| Compound | Symmetry | Theory | Result |
|---|---|---|---|
| Sc2K2Sb2S | I4/mmm, No. 139 | r2SCAN+rVV10 | resistivity–mean free path product along the worst axis 99.9 ×10⁻¹⁶ Ω m² |
| Cu2PtSc3 | P-3m1, No. 164 | DFT (r2SCAN) | resistivity–mean free path product along the worst axis 12.9 ×10⁻¹⁶ Ω m² |
| GaPtHf | P-62c, No. 190 | DFT (r2SCAN) | resistivity–mean free path product along the worst axis 86.3 ×10⁻¹⁶ Ω m² |
| In4Cu | P4/mmm, No. 123 | DFT (r2SCAN) | resistivity–mean free path product along the worst axis 10.4 ×10⁻¹⁶ Ω m² |
| RhNiCoTi | Pmmm, No. 47 | DFT (r2SCAN) | resistivity–mean free path product along the worst axis 13.2 ×10⁻¹⁶ Ω m²; spin polarisation of the current -40 % |
| TaZr4Sc3N8 | R-3m, No. 166 | DFT (r2SCAN) | resistivity–mean free path product along the worst axis 11.7 ×10⁻¹⁶ Ω m² |
| HfNiAl2 | P4/mmm | DFT (r2SCAN) | resistivity–mean free path product along the worst axis 15.2 ×10⁻¹⁶ Ω m² |
| Ni3Mn2VP6O24 | R3, No. 146 | r2SCAN+U | resistivity–mean free path product along the worst axis 137 ×10⁻¹⁶ Ω m²; spin polarisation of the current 100 % |
| MnMg2Lu3S8 | R-3m, No. 166 | DFT (r2SCAN) | resistivity–mean free path product along the worst axis 141 ×10⁻¹⁶ Ω m²; spin polarisation of the current 100 % |
| ordered Sr0.5Ca0.5Mg | P4/mmm, No. 123 | DFT (r2SCAN) | resistivity–mean free path product along the worst axis 13.1 ×10⁻¹⁶ Ω m² |
| AuPt4Ba2Ge3 | P-4m2, No. 115 | DFT (r2SCAN) | resistivity–mean free path product along the worst axis 41.1 ×10⁻¹⁶ Ω m² |
| ZnAg2Zr | P4mm, No. 99 | DFT (r2SCAN) | resistivity–mean free path product along the worst axis 18.2 ×10⁻¹⁶ Ω m² |
| V5NiRu6 | Immm | DFT (r2SCAN) | resistivity–mean free path product along the worst axis 18.2 ×10⁻¹⁶ Ω m²; spin polarisation of the current 33 % |
| PdScGe | P-6m2, No. 187 | DFT (r2SCAN) | resistivity–mean free path product along the worst axis 24.3 ×10⁻¹⁶ Ω m² |
| Zn7AuAg2 | Cm, No. 8 | DFT (r2SCAN) | resistivity–mean free path product along the worst axis 12.1 ×10⁻¹⁶ Ω m² |
| Ba2Zn3In5 | P-4m2 | DFT (r2SCAN) | resistivity–mean free path product along the worst axis 31.1 ×10⁻¹⁶ Ω m² |
| Pa2BeB10 | Pbam | DFT (r2SCAN) | resistivity–mean free path product along the worst axis 15.5 ×10⁻¹⁶ Ω m² |
| Ga2IrZr2 | P4/mbm, No. 127 | DFT (r2SCAN) | resistivity–mean free path product along the worst axis 24.0 ×10⁻¹⁶ Ω m² |
| Al3Ru4Sc2 | P-3m1, No. 164 | DFT (r2SCAN) | resistivity–mean free path product along the worst axis 23.5 ×10⁻¹⁶ Ω m² |
| W2La2C3 | P21/c, No. 14 | DFT (r2SCAN) | resistivity–mean free path product along the worst axis 46.6 ×10⁻¹⁶ Ω m² |
| Ag3Y2La3 | Immm, No. 71 | DFT (r2SCAN) | resistivity–mean free path product along the worst axis 30.7 ×10⁻¹⁶ Ω m² |
| PtNi9V2 | P4/mmm, No. 123 | DFT (r2SCAN) | resistivity–mean free path product along the worst axis 44.5 ×10⁻¹⁶ Ω m² |
| NaYCu2P2 | P-3m1 | DFT (r2SCAN) | resistivity–mean free path product along the worst axis 97.4 ×10⁻¹⁶ Ω m² |
| Al3Mg3Sc2 | Pm, No. 6 | DFT (r2SCAN) | resistivity–mean free path product along the worst axis 25.3 ×10⁻¹⁶ Ω m² |
| Sc4Cu3Te8 | Imm2, No. 44 | r2SCAN+rVV10 | resistivity–mean free path product along the worst axis 49.6 ×10⁻¹⁶ Ω m² |
| Mg2RhHg2 | I4/mmm | DFT (r2SCAN) | resistivity–mean free path product along the worst axis 14.5 ×10⁻¹⁶ Ω m² |
| Ba6Si2Bi | Immm, No. 71 | DFT (r2SCAN) | resistivity–mean free path product along the worst axis 213 ×10⁻¹⁶ Ω m²; spin polarisation of the current -17 % |
| Sr2Mg4Ge3Si | P-4m2 | DFT (r2SCAN) | resistivity–mean free path product along the worst axis 489 ×10⁻¹⁶ Ω m² |
| Au3Ge2Sb2 | P-1, No. 2 | DFT (r2SCAN) | resistivity–mean free path product along the worst axis 15.4 ×10⁻¹⁶ Ω m² |
| Ga2La3 | C2/c, No. 15 | DFT (r2SCAN) | resistivity–mean free path product along the worst axis 60.0 ×10⁻¹⁶ Ω m²; spin polarisation of the current 3 % |
| ScNi4Cu2 | I4/mmm | DFT (r2SCAN) | resistivity–mean free path product along the worst axis 16.8 ×10⁻¹⁶ Ω m² |
| Y2CoGa3 | Cm | DFT (r2SCAN) | resistivity–mean free path product along the worst axis 46.7 ×10⁻¹⁶ Ω m² |